triclinic Rb$_3$PbSc$_2$O$_4$ [P1, No. 1] | a learned potential, harmonic, at constant volume, on a structure that the potential relaxed and DFT didn't | harmonic vibrational heat capacity at T = 298 K using a machine-learning force field (MLFF) 213 J/(mol K)
LaC6 [P63/mmc] | PBEsol, harmonic, at constant volume | vibrational heat capacity at 298 K from PBEsol harmonic phonon calculations 81.9 J/(mol K)
rock-salt cesium bromide (CsBr) | DFT (PBEsol) | directionally averaged linear coefficient of thermal expansion (CTE) at room temperature 37.73 ppm/°C | Grüneisen parameter at room temperature 1.616 | Cp (300 K) 52.24 J/(mol K) | third-law entropy at 298.15 K 116.90 J/(mol K); vs experimental value: CsBr (CsCl structure, Pm-3m): Grüneisen parameter = 1.93 (298 K, thermal expansion data); CsBr (Pm-3m): heat capacity = 52.18 J/(mol K) (298.15 K); CsBr (cubic, Pm-3m): linear thermal expansion coefficient = 48 10⁻⁶/K (single crystal), standard entropy = 117 J/(mol K)
cubic Ca$_2$OsH$_6$ [Fm$\bar{3}$m, No. 225] | PBEsol, quasi-harmonic to first order, at constant pressure | PBEsol specific heat at constant pressure at room temperature 117.0 J/(mol K)